| Compound | Space group | Method | Result |
|---|---|---|---|
| orthorhombic rubidium niobium oxide (RbNb₂O₄) | Pmmn | DFT (r2SCAN) | unit cell volume 427.6 Å³; number of formula units Z 4 |
| cubic strontium zirconium palladium oxide (Sr₂ZrPdO₆) | Fm3̄m | DFT (LDA) | unit cell volume (Z = 4) 500.6 Å³ |
| cubic manganese germanide (Mn₇Ge) | Fm3̄m | DFT (r2SCAN) | unit cell volume (32 atoms) 485.8 Å³; volume per atom 15.18 Å³ |
| monoclinic tin tungsten sulfide (SnWS₄) | P2/m | r²SCAN+rVV10+SOC | unit cell volume (Z = 1) 127.2 Å³; volume per atom 21.19 Å³ |